BaTiGe2O7 in C2, at T = 600 K by DFT (r2SCAN) => median MFP of heat-carrying phonons 3.4 nm, median heat-carrier speed 2.6 km/s, median τ of heat-carrying phonons 1.4 ps
ErMn2O5 in Pbam, at T = 300 K by r2SCAN+U => median MFP of heat-carrying phonons 84 nm, median heat-carrier speed 3.3 km/s, median τ of heat-carrying phonons 20 ps
orthorhombic antiperovskite Ba3GeO, at T = 300 K by r2SCAN+rVV10 => median MFP of heat-carrying phonons 9.3 nm, median heat-carrier speed 1.7 km/s, median τ of heat-carrying phonons 6.4 ps
YZnSbO in P4/nmm, at T = 300 K by DFT (r2SCAN) => median MFP of heat-carrying phonons 6.0 nm, median heat-carrier speed 2.3 km/s, median τ of heat-carrying phonons 3.3 ps
chalcopyrite CdSnP2 in I-42d, at T = 600 K by r2SCAN+rVV10 => median MFP of heat-carrying phonons 120 nm, median heat-carrier speed 2.4 km/s, median τ of heat-carrying phonons 53 ps
Ir3Sn7 in Im-3m, at 300 K by DFT (r2SCAN) => median MFP of heat-carrying phonons 47 nm, median heat-carrier speed 2.3 km/s, median τ of heat-carrying phonons 13 ps
ZnScCrO4 in Imma, at T = 600 K by r2SCAN+U => median MFP of heat-carrying phonons 69 nm, median heat-carrier speed 3.8 km/s, median τ of heat-carrying phonons 16 ps
Y2CBr2 in R-3m, at T = 300 K by r2SCAN+rVV10 => median MFP of heat-carrying phonons 38 nm, median heat-carrier speed 2.6 km/s, median τ of heat-carrying phonons 12 ps